VCoZnO4 (space group Imma)
functional: r²SCAN+U
conventional cell volume: 294.8 Å³
number of atoms in the cell: 28

Al2Ba3Ge3 (space group P-62m)
functional: vdW-DF3-opt2
conventional cell volume (Z = 1): 242.6 Å³

CdAg2GeS4 (space group I-42m)
functional: PET-MAD-S 1.6+D3(BJ) (machine-learned potential)
conventional cell volume: 361.4 Å³
number of formula units Z: 2

low-temperature monoclinic BiPO4
functional: r²SCAN+rVV10
conventional cell volume (24 atoms): 293.0 Å³